Computed values

compound  symmetry  system  theory  remark  result
orthorhombic RbCuInF6  Imma  -  r2SCAN  -  spacing between the uppermost valence band and the next one of like spin 0.65 eV
triclinic Ca2WN3  P-1  -  r2SCAN  -  upper limit of the phonon spectrum 946 cm-1; highest longitudinal-optic mode frequency at the Brillouin zone centre 945 cm-1; average phonon frequency ⟨ω⟩ 333 cm-1; TD derived from the average phonon frequency 638 K; largest frequency gap in the phonon band structure 120 cm-1; ZPE 61.9 meV per atom
AgSeF6  Fm-3m  -  r2SCAN  -  volume 18 Å³ per atom
trigonal KCaTbBr6  P-31c  -  r²SCAN+rVV10  4f levels left out  formation energy relative to the convex hull 16 meV per atom; ρ_calc 3.74 g/cm3
amorphous Hf62La38 oxide  -  -  r²SCAN+rVV10  a learned potential made the glass  electronic dielectric constant εel 4.29; static dielectric constant κ 23.9
1L WSe2 on a Cr(110) electrode  -  -  r²SCAN+rVV10 with HSE06 band edges  this method failed a lab check: a barrier's change between two contacts, against spectra  Schottky barrier to the conduction band 0.759 eV; Schottky barrier to the valence band 0.99 eV
YTi2Al4  I4/mmm  (100) surface, 6.8 Å film  HSE06  -  electron work function 4.4 eV
HfCoNiSi2  Cccm  +1.2% biaxial strain in the (001) plane  r2SCAN  -  volume 13 Å³ per atom